| Formula | Space group | Method | Result |
|---|---|---|---|
| MgTiNi2Sb2 | I-42d, #122 | r2SCAN+rVV10 | particle elongation (Gibbs–Wulff construction) 1; degree of flatness of the equilibrium particle shape 1; average surface energy γ_avg of the Wulff particle 1.71 J/m²; energy of formation of a 5 nm nanocrystal -0.386 eV atom⁻¹ |
| YThN2 | P4/mmm, #123 | r2SCAN meta-GGA | particle elongation (Gibbs–Wulff construction) 1.08; degree of flatness of the equilibrium particle shape 1; fraction of the Wulff shape covered by the predominant {hkl} family 62 %; average surface energy γ_avg of the Wulff particle 1.20 J/m²; energy of formation of a 5 nm nanocrystal -1.648 eV atom⁻¹; equilibrium crystal shape (ECS) sphericity Ψ 0.84 |
| Rb2BaNb2O7 | C2/m, #12 | r2SCAN meta-GGA | particle elongation (Gibbs–Wulff construction) 1.03; degree of flatness of the equilibrium particle shape 3.94; fraction of the Wulff shape covered by the predominant {hkl} family 69 %; average surface energy γ_avg of the Wulff particle 0.33 J/m²; energy of formation of a 5 nm nanocrystal -2.805 eV atom⁻¹; equilibrium crystal shape (ECS) sphericity Ψ 0.66 |